Simulation summary

CdZnS2 (Pna21); DFT (r2SCAN); Psp 57.7 μC cm⁻²; upper bound on the polarization switching barrier 141 meV per atom; upper limit on the depth of the polar energy well 141 meV per atom; ideal polarisation reversal field (upper limit) 29.8 MV/cm; energy difference ΔE (non-polar reference minus polar structure) 141 meV per atom
orthorhombic LiH2PO3 (No. 33); DFT (r2SCAN); Psp 37.6 μC cm⁻²; upper bound on the polarization switching barrier 73.5 meV per atom; upper limit on the depth of the polar energy well 50.7 meV per atom; ideal polarisation reversal field (upper limit) 118 MV/cm; energy difference ΔE (non-polar reference minus polar structure) 50.7 meV per atom
NiAl2GeO6 (R3); r²SCAN+U; Psp 119 μC cm⁻²; upper bound on the polarization switching barrier 266 meV per atom; upper limit on the depth of the polar energy well 78.1 meV per atom; ideal polarisation reversal field (upper limit) 138 MV/cm; energy difference ΔE (non-polar reference minus polar structure) 78.1 meV per atom
triclinic Pb4Zr3TiO12 (No. 1); DFT (r2SCAN); Psp 73.7 μC cm⁻²; upper bound on the polarization switching barrier 13.3 meV per atom; upper limit on the depth of the polar energy well 9.6 meV per atom; ideal polarisation reversal field (upper limit) 6.9 MV/cm; energy difference ΔE (non-polar reference minus polar structure) 9.6 meV per atom
orthorhombic PbZrO3 (No. 38); DFT (r2SCAN); Psp 74.2 μC cm⁻²; upper bound on the polarization switching barrier 50.3 meV per atom; upper limit on the depth of the polar energy well 50.3 meV per atom; ideal polarisation reversal field (upper limit) 11.5 MV/cm; energy difference ΔE (non-polar reference minus polar structure) 50.3 meV per atom
orthorhombic LiGaS2 (No. 33); DFT (r2SCAN); Psp 61.1 μC cm⁻²; upper bound on the polarization switching barrier 146 meV per atom; upper limit on the depth of the polar energy well 146 meV per atom; ideal polarisation reversal field (upper limit) 37.0 MV/cm; energy difference ΔE (non-polar reference minus polar structure) 146 meV per atom